Computed values

r²SCAN run on uranium dinitride (space group #142) finished: net magnetic moment = 0.00 μB/formula unit
r²SCAN+rVV10 run on CeGdI2Sb (space group #156) finished: total spin moment = 0.00 μB/formula unit
WC run on LaBi2FeO6 (lanthanum bismuth iron oxide) (space group #146) (remark: another spin order may be lower) finished: magnetic moment per formula unit = 5.0 μB
optB86b-vdW run on FeNi (space group R-3m) finished: total spin moment per formula unit = 3.06 μB